Simulation summary

Re7Ir (No. 194) / DFT (r2SCAN) / total magnetic moment 0.00 μB per formula unit
Ni2Cr2Se5 (P21/m) / r²SCAN+rVV10 (remark: the magnetic order is undecided) / total magnetic moment 4.83 μB per formula unit
Pt2Co5Ni3 (P3m1) / DFT (r2SCAN) (remark: another spin order may be lower) / net moment m per formula unit 11.92 μB
TlScS2 (No. 194) / r²SCAN+rVV10 / total magnetic moment 0.00 μB per formula unit
TiMnGaC (P63mc) / DFT (r2SCAN) (remark: another spin order may be lower) / total spin moment 2.27 μB/formula unit
K3AsO4 (No. 217) / hybrid DFT (HSE06) / total spin moment 0.00 μB per formula unit
BaFe2As4O14 (No. 15) / hybrid DFT (HSE06) (remark: not the ground state) / magnetic moment per formula unit 10.00 μB
LaErNi4Ga2 (No. 187) / DFT (r2SCAN) (remark: another spin order may be lower) / total magnetic moment 2.92 μB/formula unit
PuPoO4 (No. 141) / DFT (r2SCAN) / magnetic moment per formula unit 0.00 μB
SmEr9Bi2Pt2Sn7Ge2SiO42 (No. 12) / DFT (r2SCAN) (remark: 4f moments left out) / magnetic moment 0.00 μB per formula unit
ThCu2Sn (No. 194) / DFT (r2SCAN) / net moment per formula unit 0.00 μB
wurtzite LaN / DFT (r2SCAN) / magnetic moment 0.00 μB per formula unit
Ca3V2O8 (No. 12) / hybrid DFT (HSE06) / total magnetic moment 0.00 μB per formula unit
příbramite (CuSbSe2) (Pnma) / r²SCAN+rVV10 / magnetic moment 0.00 μB per formula unit
LaAgSb2 (P4/nmm) / r²SCAN+rVV10 / total magnetic moment per formula unit 0.00 μB
LiFeI4 (No. 82) / hybrid DFT (HSE06) / magnetic moment 0.00 μB per formula unit
Ba3Pt (No. 62) / DFT (r2SCAN) / magnetic moment per formula unit 0.00 μB
PrPd2Sb2 (No. 139) / PBE+U (remark: another spin order may be lower) / total magnetic moment 2.35 μB/formula unit
Ca7Al5Si5H3 (No. 187) / DFT (r2SCAN) / net magnetic moment 0.89 μB per formula unit
Mn2O3 (No. 148) / DFT (r2SCAN) / total magnetic moment 0.04 μB per formula unit
Ba6TlSb2I3 (No. 12) / r²SCAN+rVV10 / total spin moment per formula unit 0.00 μB
MgMn6Se5Te2 (No. 160) / DFT (r2SCAN) (remark: another spin order may be lower) / total spin moment 30.00 μB per formula unit
Cr4OTe3Cl4 (No. 25) / DFT (r2SCAN) (remark: another spin order may be lower) / net magnetic moment 12.90 μB/formula unit
Cu7S3Cl4 (No. 119) / DFT (r2SCAN) / total spin moment per formula unit 0.00 μB
CuInAl4S8 (No. 216) / DFT (r2SCAN) / magnetic moment per formula unit 0.00 μB
Fe3Pd (Cmmm) / WC (remark: another spin order may be lower) / net magnetic moment 8.44 μB per formula unit
V3Fe3H (No. 123) / DFT (r2SCAN) / net moment 5.78 μB/formula unit
Sr3PbO4 (No. 160) / DFT (r2SCAN) / magnetic moment 0.00 μB per formula unit
ZnAu3GaSe4 (No. 6) / r²SCAN+rVV10 / total magnetic moment 0.00 μB/formula unit
Na3Ba2Os2O12 (No. 25) / DFT (r2SCAN) / net moment 0.00 μB/formula unit
CaDyAlO4 (No. 107) / DFT (r2SCAN) (remark: 4f moments left out) / total magnetic moment per formula unit 0.00 μB
NbVAu8 (No. 65) / DFT (r2SCAN) (remark: another spin order may be lower) / magnetic moment 1.12 μB per formula unit